Computed values

GW (G0W0 from r2SCAN) predicts that Pb3MgSe4 (I4/mmm) has an onset of strong absorption (10 per μm) of 2.137 eV, a reflectance at 589 nm of 41.73 %, a refractive index at 589 nm of 4.610, an extinction coefficient at 589 nm of 0.414, a refractive index at 193 nm of 1.186 and an extinction coefficient at 193 nm of 1.652. r²SCAN gives Co-P-Si glass (24 at.% P and 14 at.% Si, balance Co) (remark: a learned potential made the glass) a density of 7.20 g/cm³. r2SCAN+rVV10 gives Ba2Pt (P-3m1) a states at the Fermi level of 0.44 per eV per atom. r²SCAN gives Sc3TiFe8 (R3m) a shear modulus of 79.3 GPa, a Young's modulus of 199 GPa, a Poisson ratio of 0.26, a density of 6.11 g/cm³, a hydrostatic bulk modulus of 136 GPa and a universal anisotropy index of 0.10. r2SCAN+rVV10 gives Y6Pt2Te3Se (C2/m) (remark: metallic, and in good metals electrons carry most of the heat) a bulk over shear modulus of 2.12, a longitudinal sound speed of 3.99 km/s, a transverse sound speed of 2.14 km/s, a mean sound speed of 2.39 km/s, a Debye temperature of 238 K and a minimum lattice thermal conductivity of 0.51 W/(m K). r²SCAN predicts that ZrOs (Pm-3m) has a nearest neighbours (Zr–Os) of 2.83 Å. r2SCAN+U predicts that MnMoF6 (R-3) has a quadrupole coupling size (Mo) of 9.21 MHz, a highest NQR line (Mo) of 2.76 MHz, a field gradient Vzz (F) of 9.69 ×10²¹ V/m² and a field gradient's asymmetry (F) of 0.20. r2SCAN+SOC gives Fe5B2 (Cmmm) a magnetic anisotropy constant of 0.68 MJ/m³, a magnetic anisotropy energy of 0.058 meV per magnetic atom, a magnetic anisotropy field of 0.82 T, a magnetic hardness parameter of 0.44, a bound on the energy product of 830 kJ/m³ and a spin magnetisation of 2.09 T.